DFT results

At the GGA-PBEsol level, Pt4Ru5 [No. 139] (+3% [110] uniaxial strain) shows a calculated band gap of 0.00 eV.
According to BEEF-vdW, InIr2Nb2 [No. 127] has a calculated band gap of 0.00 eV.
At the r²SCAN level, Fe2Pd2Pt3 [No. 12] (UUD spin structure) shows a calculated band gap of 0.00 eV.
At the HSE level, AgMg4Sc3 [No. 229] shows a calculated band gap of 0.00 eV.
At the RPBE level, monoclinic gallium telluride [No. 12] (remark: it relaxed far from the starting structure) shows a calculated band gap of 1.45 eV. As measured, GaTe (C2/m) has a band gap of 1.7 eV (monoclinic).
According to MS-B86bl, AsOSiV [No. 51] has a calculated band gap of 0.00 eV.
At the HSE level, C10H18N8O14U [P-1] shows a calculated band gap of 3.65 eV.
At the GGA-PBEsol level, CoB2 [P63/mmc] (on the lattice of RuB2) shows a calculated band gap of 0.00 eV.
At the HSE level, LuNaO6Ti2 [No. 31] shows a calculated band gap of 4.10 eV.
According to EV93, F6InSb [No. 148] has a calculated band gap of 3.55 eV.
According to evGW@r2SCAN, CIN [No. 59] has a calculated band gap of 8.30 eV.
According to mBJ, rock-salt BaO [Fm-3m] has a calculated band gap of 3.43 eV. Experiment gives it a band gap of 4.0 eV (rocksalt).
According to GGA-PBEsol, Ir3Pt3Zr2 [No. 47] has a calculated band gap of 0.00 eV.
At the r2SCAN+rVV10 level, C6H5BrN2O [No. 14] shows a calculated band gap of 3.48 eV.
At the HSE level, BGaZr2 [No. 166] (-0.5% (11-20) biaxial strain) shows a calculated band gap of 0.00 eV.
At the DFT-LDA level, Ag4CoNi [No. 123] (in the unit cell of CoNiCu4) shows a calculated band gap of 0.00 eV.